Hg2TlI (mercury thallium iodide) (#139); r²SCAN+rVV10; net moment per formula unit: 0.00 μB
Li2 Na4 O10 S2 (#139); r²SCAN; total spin moment: 0.00 μB per formula unit
Ag2Cr3SbS8 (R-3m); r²SCAN; total magnetic moment: 0.00 μB per formula unit
Br1 Li3 S1 (#161); r²SCAN; magnetic moment per formula unit: 0.00 μB